First-principles data

[r2SCAN] rubidium sodium niobium fluoride (Rb2NaNbF6) in I4/mmm, No. 139: volume per atom = 16.2 Å3/atom
[r2SCAN] intermetallic LaPd2Sn in Pnma, No. 62: distance between the nearest palladium and tin atoms = 2.67 Å, distance between the nearest lanthanum and palladium atoms = 3.11 Å